{"compound": "HfO6SbY", "space_group": "#163", "system": "p-type conduction", "method": "r2SCAN + SOC", "remark": "The holes are so heavy that they may hop rather than move in bands, which the calculation assumes", "Seebeck coefficient at 900 K and a carrier concentration of 1e+18 cm⁻³ [μV/K]": 889, "Seebeck coefficient at 900 K and a carrier concentration of 1e+19 cm⁻³ [μV/K]": 691, "Seebeck coefficient at 900 K and a carrier concentration of 1e+20 cm⁻³ [μV/K]": 493, "Seebeck coefficient at 900 K and a carrier concentration of 1e+21 cm⁻³ [μV/K]": 293}
{"compound": "AgO6TeV", "space_group": "#163", "system": "p-type conduction", "method": "r2SCAN + SOC", "remark": "The undoped crystal's own electrons and holes change the coefficient by 10 μV/K or more up to 10¹⁹ per cm³ at 300 K, up to 10²⁰ at 600 K and up to 10²¹ at 900 K, and the second set's often at heavier doping and lower temperature too. Those values, of which some even have their sign reversed, hang on the gap, and on giving electrons and holes the same relaxation time. r2SCAN usually makes a gap too narrow. HSE06 gives these bands a gap of 1.08 eV", "Seebeck coefficient at 900 K and a carrier concentration of 1e+18 cm⁻³ [μV/K]": -56, "Seebeck coefficient at 900 K and a carrier concentration of 1e+19 cm⁻³ [μV/K]": -53, "Seebeck coefficient at 900 K and a carrier concentration of 1e+20 cm⁻³ [μV/K]": -17, "Seebeck coefficient at 900 K and a carrier concentration of 1e+21 cm⁻³ [μV/K]": 143}
{"compound": "BiGeTe3", "space_group": "#162", "system": "conduction electrons", "method": "r2SCAN + SOC", "remark": "The undoped crystal's own electrons and holes change the coefficient by 10 μV/K or more up to 10¹⁸ per cm³ at 300 K, up to 10¹⁹ at 600 K and up to 10¹⁹ at 900 K, and the second set's often at heavier doping and lower temperature too. Those values hang on the gap, and on giving electrons and holes the same relaxation time. r2SCAN usually makes a gap too narrow. HSE06 gives these bands a gap of 0.08 eV", "Seebeck coefficient at 900 K and a carrier concentration of 1e+18 cm⁻³ [μV/K]": -60, "Seebeck coefficient at 900 K and a carrier concentration of 1e+19 cm⁻³ [μV/K]": -117, "Seebeck coefficient at 900 K and a carrier concentration of 1e+20 cm⁻³ [μV/K]": -157}
{"compound": "pyrite-type MgSe2", "system": "conduction electrons", "method": "HSE06 + SOC", "Seebeck coefficient at 900 K and a carrier concentration of 1e+18 cm⁻³ [μV/K]": -760, "Seebeck coefficient at 900 K and a carrier concentration of 1e+19 cm⁻³ [μV/K]": -561, "Seebeck coefficient at 900 K and a carrier concentration of 1e+20 cm⁻³ [μV/K]": -364, "Seebeck coefficient at 900 K and a carrier concentration of 1e+21 cm⁻³ [μV/K]": -174}
{"compound": "hafnium platinum bismuth antimonide Hf3Pt4Bi2Sb2", "space_group": "#121", "system": "p-type conduction", "method": "r2SCAN + SOC", "remark": "The undoped crystal's own electrons and holes change the coefficient by 10 μV/K or more up to 10¹⁸ per cm³ at 600 K and up to 10¹⁹ at 900 K, and the second set's often at heavier doping and lower temperature too. Those values, of which some even have their sign reversed, hang on the gap, and on giving electrons and holes the same relaxation time. HSE06 gives these bands a gap of 0.71 eV", "Seebeck coefficient at 900 K and a carrier concentration of 1e+18 cm⁻³ [μV/K]": -19, "Seebeck coefficient at 900 K and a carrier concentration of 1e+19 cm⁻³ [μV/K]": 346, "Seebeck coefficient at 900 K and a carrier concentration of 1e+20 cm⁻³ [μV/K]": 287, "Seebeck coefficient at 900 K and a carrier concentration of 1e+21 cm⁻³ [μV/K]": 118}
{"compound": "indium tungsten oxide In6WO12", "space_group": "#148", "system": "conduction electrons", "method": "HSE06 + SOC", "Seebeck coefficient at 900 K and a carrier concentration of 1e+18 cm⁻³ [μV/K]": -474, "Seebeck coefficient at 900 K and a carrier concentration of 1e+19 cm⁻³ [μV/K]": -279, "Seebeck coefficient at 900 K and a carrier concentration of 1e+20 cm⁻³ [μV/K]": -109}
{"compound": "hexagonal BaBr2", "system": "conduction electrons", "method": "r2SCAN + SOC", "Seebeck coefficient at 900 K and a carrier concentration of 1e+18 cm⁻³ [μV/K]": -566, "Seebeck coefficient at 900 K and a carrier concentration of 1e+19 cm⁻³ [μV/K]": -369, "Seebeck coefficient at 900 K and a carrier concentration of 1e+20 cm⁻³ [μV/K]": -183}
{"compound": "SeSn4Te3", "space_group": "#65", "system": "p-type conduction", "method": "r2SCAN + SOC", "remark": "The undoped crystal's own electrons and holes change the coefficient by 10 μV/K or more up to 10¹⁹ per cm³ at 300 K, up to 10¹⁹ at 600 K and up to 10²⁰ at 900 K, and the second set's often at heavier doping and lower temperature too. Those values, of which some even have their sign reversed, hang on the overlap, and on giving electrons and holes the same relaxation time. r2SCAN can close a real gap. HSE06 gives these bands no gap", "Seebeck coefficient at 900 K and a carrier concentration of 1e+18 cm⁻³ [μV/K]": 57, "Seebeck coefficient at 900 K and a carrier concentration of 1e+19 cm⁻³ [μV/K]": 80, "Seebeck coefficient at 900 K and a carrier concentration of 1e+20 cm⁻³ [μV/K]": 175, "Seebeck coefficient at 900 K and a carrier concentration of 1e+21 cm⁻³ [μV/K]": 89}